DFT results

According to r2SCAN+rVV10, Cu(C3H4O3N)2·2H2O (P-1, no. 2) has a mean Bader charge (N) of -0.66 e, a mean Bader charge (H) of 0.36 e, a mean Bader charge (Cu) of 1.23 e, a mean Bader charge (C) of 0.79 e and a mean Bader charge (O) of -1.12 e. At the r2SCAN+rVV10 level, C15H13NO7S (P-1) shows a field gradient Vzz (N) of -1.92 ×10²¹ V/m², a field gradient's asymmetry (N) of 0.28, a quadrupole coupling size (N) of 0.948 MHz, a highest NQR line (N) of 0.778 MHz, a field gradient Vzz (S) of 9.11 ×10²¹ V/m² and a field gradient's asymmetry (S) of 0.23. According to r2SCAN meta-GGA, a neutral vacant In site (Va_In) (next to 4 Sb) in Al3In3PSb5 (P3m1, no. 156) (36 atoms per supercell) has a computed gap between filled and empty levels of 0.000 eV. At the DFT (PBEsol) level, CoNi4Pt (P2/m, no. 10) (remark: doubtful: it relaxed to a cell whose proportions differ from the given one's by over 8%) shows a magnetic moment of 0.80 μB per atom. At the r2SCAN meta-GGA level, CoFeP (P-62m, no. 189) shows a field gradient Vzz (Fe) of -6.15 ×10²¹ V/m², a field gradient's asymmetry (Fe) of 0.83, a field gradient Vzz (Co) of 0.74 ×10²¹ V/m², a field gradient's asymmetry (Co) of 0.12, a quadrupole coupling size (Co) of 7.53 MHz and a highest NQR line (Co) of 1.61 MHz. According to vdW-DF2, CuPt5 (P4/mmm, no. 123) has a density of states within about 0.2 eV of the Fermi level of 1.544 states/eV per atom. According to r2SCAN meta-GGA, Nb2O7Rb2Yb (I4/mmm, no. 139) has a quadrupole coupling size (Nb) of 77.9 MHz and a highest NQR line (Nb) of 13.0 MHz. According to r2SCAN+D3(BJ)-ATM, Ir replacing Zn (Ir_Zn) in LiNbO3-type O3TiZn (1/8 substitution) has a net spin moment of the cell of 1 μB and a largest spin moment on one atom of 0.122 μB. According to PET-OMat-S (machine-learned potential), CrHf5 (P4/mmm, no. 123) has a formation energy of 0.12 eV per atom. At the r2SCAN meta-GGA level, the (0001) facet of Al3Dy (R-3m, no. 166) (Dy-terminated, with 3 Al beneath) shows a tensile surface stress averaged over directions of 2.0 N/m. At the r2SCAN+rVV10 level, C2H3MnN9O (P21/c) shows an electrons per atom (filled shells, N 2p) of 3.2, a band centre from the valence band top (filled shells, N 2p) of -5.17 eV, an electrons per atom (filled shells, H 1s) of 0.4 and a band centre from the valence band top (filled shells, H 1s) of -8.23 eV. According to HSE06 hybrid DFT, MnTiS4 (P2/m) has a computed band gap of 0.48 eV. According to r2SCAN meta-GGA, ScNi deposited on c-BN (110) has an interface energy of 2.72 J/m². According to r2SCAN+U, CrO4Ta (I4_1md, no. 109) (calculated at 300 K) has a frequency below which heat is carried in 100 nm grains (50%) of 104 cm-1 and a frequency below which heat is carried in 100 nm grains (90%) of 294 cm-1. According to r2SCAN0, AuGa2 (Fm-3m, no. 225) has a formation energy of -0.23 eV per atom. At the PBEsol+DMFT at 600 K with a fixed double counting, paramagnetic level, C2CoTh2 (I4/mmm, no. 139) (double counting: fixed, bands: pbesol, kelvin: 600) shows a paramagnet's gap by DMFT of 0.0 eV, a mass enhancement by DMFT of 1.85, an electronic heat capacity coefficient γ by DMFT, per formula unit of 30.2 mJ/(mol K²), a paramagnet's largest lasting local moment along one axis by DMFT of 0.76 μB and a largest instantaneous local moment along one axis by DMFT of 1.60 μB. According to r2SCAN+U, Y2ZnCrO6 (P-1) has a magnetisation of 0.21 T. According to r2SCAN meta-GGA, Li3PuS6Y2 (C2/m, no. 12) has a sizes of spin moments (with spin-orbit coupling, Pu) of 4.53 μB and a net spin moment (with spin-orbit coupling) of 4.86 μB per formula unit. According to r2SCAN+rVV10, C24H22O12P4Rb2 (P-1, no. 2) has an electrons per atom (filled shells, Rb 4p) of 6.0, a band centre from the valence band top (filled shells, Rb 4p) of -8.93 eV, an electrons per atom (filled shells, H 1s) of 0.6, a band centre from the valence band top (filled shells, H 1s) of -6.03 eV, an electrons per atom (filled shells, C 2p) of 2.9 and a band centre from the valence band top (filled shells, C 2p) of -4.39 eV. At the DD-RSH-CAM level, a vacant H site (Va_H) in CaHNaO4Si (P2_1, no. 4) shows a transition level above valence band (+1/0) of 2.83 eV, a transition level below conduction band (+1/0) of 5.94 eV, a transition level above valence band (0/-1) of 3.08 eV and a transition level below conduction band (0/-1) of 5.69 eV. At the r2SCAN meta-GGA level, AlNbPt2 (Fm-3m, no. 225) (using the NbRu2Al cell parameters) shows a density of states within about 0.2 eV of the Fermi level of 0.687 states/eV per atom and a mean Fermi velocity of 5.008 10⁵ m/s. At the HSE06 hybrid DFT level, CoHfNiTa (Amm2, no. 38) shows a lowest optical phonon at the zone centre (negative if imaginary) of 102.5 cm⁻¹. At the r2SCAN meta-GGA level, FeLa4S10Sb2 (Pbcm, no. 57) shows a mean Bader charge (La) of 1.94 e, a mean Bader charge (Fe) of 1.03 e, a mean Bader charge (Sb) of 1.21 e and a mean Bader charge (S) of -1.12 e. According to HSE06 hybrid DFT, HfTaW2Si2 (Fmm2) has a lowest optical phonon at the zone centre (negative if imaginary) of 62.14 cm⁻¹.